DFT results

Compound & Space group & Functional & Second-order elastic constant C$_{11}$ [GPa] & Second-order elastic constant C$_{12}$ [GPa] & Second-order elastic constant C$_{13}$ [GPa] & Second-order elastic constant C$_{33}$ [GPa] & Second-order elastic constant C$_{44}$ [GPa] & Second-order elastic constant C$_{66}$ [GPa] \\
\hline
tetragonal Pd$_{6}$AlGe & P4/mmm & r2SCAN & 216 & 164 & 160 & 217 & 76.5 & 80.4 \\